crystal & symmetry & theory & result \\
\hline
orthorhombic CdS & Cmc2$_1$ & DFT-PBEsol & unit cell volume 199.0 Å³; number of atoms in the cell 8; volume per atom 24.87 Å³ \\
tetragonal La$_2$Pd$_4$BiAs$_3$ & P$\bar{4}$m2 & DFT-r2SCAN & unit cell volume (Z = 1) 209.5 Å³; volume per atom 20.95 Å³ \\
rhombohedral Ga$_2$TeSe & R3m & PBEsol+D3 & unit cell volume (hexagonal axes) 322.2 Å³; number of atoms in the cell 12 \\
tetragonal La$_2$TiIr$_4$Si$_3$ & P$\bar{4}$m2 & DFT-r2SCAN & unit cell volume 179.9 Å³; number of atoms in the cell 10 \\